[r2SCAN+rVV10] PbN₂Cl₂ (space group C2/m): mean atoms-in-molecules (AIM) charge on Pb = 1.34 e, mean atoms-in-molecules (AIM) charge on N = -0.01 e, mean atoms-in-molecules (AIM) charge on Cl = -0.66 e
[r2SCAN+U] RaYCuFeO₅ (space group P4mm): mean atoms-in-molecules (AIM) charge on Ra = 1.61 e, mean atoms-in-molecules (AIM) charge on Y = 2.25 e, mean atoms-in-molecules (AIM) charge on Cu = 1.08 e, mean atoms-in-molecules (AIM) charge on Fe = 1.79 e, mean atoms-in-molecules (AIM) charge on O = -1.35 e